Simulation summary

ordered HgSe0.25S0.75(010) surface [Pmn21, No. 31], top layer Hg2SeS, then Hg2S2 | r²SCAN+rVV10 | outer atoms move out from slab middle (Hg) -0.64 Å | outer atoms move out from slab middle (S) 0.20 Å | outer atoms move out from slab middle (Se) 0.32 Å
Ga4V2Hf(100) surface [I4/mmm, No. 139], top layer 2 Ga, then HfV2 | DFT-r2SCAN | outer atoms move out from slab middle (Ga) -0.01 Å
PdBaSi(100) surface [P213, No. 198], top layer Pd, then Ba | DFT-r2SCAN | outer atoms move out from slab middle (Pd) -0.23 Å
OsLa6I10(011) surface [P-1, No. 2], top layer I, then I (out of LaI), I, La (out of LaI), La and La | r²SCAN+rVV10 | outer atoms move out from slab middle (I) 0.02 Å
GaCrB2O6(10-14) surface [R-3, No. 148], top layer 2 O, then GaCrB2O2 | r²SCAN+U | outer atoms move out from slab middle (O) -0.03 Å
Cs4Re6C4N4S9(100) surface [P-1, No. 2], top layer 2 N, then 2 Cs | r²SCAN+rVV10 | outer atoms move out from slab middle (N) -0.03 Å
Sn4Ni3(0001) surface [R-3m, No. 166], top layer Sn, then Ni | DFT-r2SCAN | outer atoms move out from slab middle (Sn) -0.13 Å
In4P6S18(100) surface [P21/c, No. 14], top layer 9 S, then 3 P | r²SCAN+rVV10 | outer atoms move out from slab middle (S) 0.01 Å